Calculated properties

Li3AlAs2 (space group Ibam) | r²SCAN | EFG tensor eigenvalue Vzz for Al: 0.37 ×10²¹ V/m² | Al-site field-gradient asymmetry parameter: 0.45 | size of the Al NMR quadrupolar coupling CQ: 1.31 MHz | maximum aluminum nuclear quadrupole resonance (NQR) frequency: 0.377 MHz | EFG tensor eigenvalue Vzz for As: -7.43 ×10²¹ V/m² | As-site field-gradient asymmetry parameter: 0.14
BaSr2CaPt (space group P4/mmm) | r²SCAN | EFG tensor eigenvalue Vzz for Sr: -8.90 ×10²¹ V/m² | size of the Sr NMR quadrupolar coupling CQ: 65.6 MHz | maximum strontium nuclear quadrupole resonance (NQR) frequency: 10.9 MHz | EFG tensor eigenvalue Vzz for Ca: -4.41 ×10²¹ V/m²
SrCoN3 (space group C2/m) | r²SCAN | EFG tensor eigenvalue Vzz for Sr: -3.14 ×10²¹ V/m² | Sr-site field-gradient asymmetry parameter: 0.56 | size of the Sr NMR quadrupolar coupling CQ: 23.2 MHz | maximum strontium nuclear quadrupole resonance (NQR) frequency: 3.76 MHz | EFG tensor eigenvalue Vzz for Co: -8.96 ×10²¹ V/m² | Co-site field-gradient asymmetry parameter: 0.56
Ca2InSn5 (space group Pbam) | r²SCAN | EFG tensor eigenvalue Vzz for Ca: 0.14 ×10²¹ V/m² | Ca-site field-gradient asymmetry parameter: 0.75 | size of the Ca NMR quadrupolar coupling CQ: 0.135 MHz | maximum calcium nuclear quadrupole resonance (NQR) frequency: 0.027 MHz | EFG tensor eigenvalue Vzz for In: 4.56 ×10²¹ V/m² | In-site field-gradient asymmetry parameter: 0.01
SrSbS3 (space group C2/m) | r²SCAN+rVV10 | EFG tensor eigenvalue Vzz for Sr: 4.82 ×10²¹ V/m² | Sr-site field-gradient asymmetry parameter: 0.94 | size of the Sr NMR quadrupolar coupling CQ: 35.6 MHz | maximum strontium nuclear quadrupole resonance (NQR) frequency: 5.48 MHz | EFG tensor eigenvalue Vzz for Sb: -19.1 ×10²¹ V/m² | Sb-site field-gradient asymmetry parameter: 0.43
Sc2MnFe5B2 (space group P4/mbm) | r²SCAN | EFG tensor eigenvalue Vzz for Sc: -1.29 ×10²¹ V/m² | Sc-site field-gradient asymmetry parameter: 0.31 | size of the Sc NMR quadrupolar coupling CQ: 6.87 MHz | maximum scandium nuclear quadrupole resonance (NQR) frequency: 1.46 MHz | EFG tensor eigenvalue Vzz for Mn: -2.10 ×10²¹ V/m² | Mn-site field-gradient asymmetry parameter: 0.00
SrBiO(AsO4) (space group P-1) | r²SCAN | EFG tensor eigenvalue Vzz for Sr: 3.52 ×10²¹ V/m² | Sr-site field-gradient asymmetry parameter: 0.51 | size of the Sr NMR quadrupolar coupling CQ: 26.0 MHz | maximum strontium nuclear quadrupole resonance (NQR) frequency: 4.24 MHz | EFG tensor eigenvalue Vzz for Bi: -78.5 ×10²¹ V/m² | Bi-site field-gradient asymmetry parameter: 0.39
CaRu2Zn3 (space group P6/mmm) | r²SCAN | EFG tensor eigenvalue Vzz for Ca: 5.99 ×10²¹ V/m² | Ca-site field-gradient asymmetry parameter: 0.00 | size of the Ca NMR quadrupolar coupling CQ: 5.91 MHz | maximum calcium nuclear quadrupole resonance (NQR) frequency: 1.27 MHz | EFG tensor eigenvalue Vzz for Ru: -8.68 ×10²¹ V/m² | Ru-site field-gradient asymmetry parameter: 0.00
AgCuMnCl6 (space group C2/c) | r²SCAN+U | EFG tensor eigenvalue Vzz for Ag: 4.55 ×10²¹ V/m² | Ag-site field-gradient asymmetry parameter: 0.27 | EFG tensor eigenvalue Vzz for Cu: -14.8 ×10²¹ V/m² | Cu-site field-gradient asymmetry parameter: 0.00 | size of the Cu NMR quadrupolar coupling CQ: 78.9 MHz | maximum copper nuclear quadrupole resonance (NQR) frequency: 39.4 MHz
RbCeNiS3 (space group Cmcm) | r²SCAN+rVV10 | EFG tensor eigenvalue Vzz for Rb: 1.89 ×10²¹ V/m² | Rb-site field-gradient asymmetry parameter: 0.79 | size of the Rb NMR quadrupolar coupling CQ: 6.11 MHz | maximum rubidium nuclear quadrupole resonance (NQR) frequency: 3.36 MHz | EFG tensor eigenvalue Vzz for Ni: -14.4 ×10²¹ V/m² | Ni-site field-gradient asymmetry parameter: 0.83
barium monoferrite (BaFe2S4) (space group I4/m) | r²SCAN | EFG tensor eigenvalue Vzz for S: -4.75 ×10²¹ V/m² | S-site field-gradient asymmetry parameter: 0.14 | size of the S NMR quadrupolar coupling CQ: 7.97 MHz | maximum sulfur nuclear quadrupole resonance (NQR) frequency: 4.00 MHz
NiAuSn4 (space group P21/c) | r²SCAN | EFG tensor eigenvalue Vzz for Ni: -1.15 ×10²¹ V/m² | Ni-site field-gradient asymmetry parameter: 0.36 | size of the Ni NMR quadrupolar coupling CQ: 4.49 MHz | maximum nickel nuclear quadrupole resonance (NQR) frequency: 2.29 MHz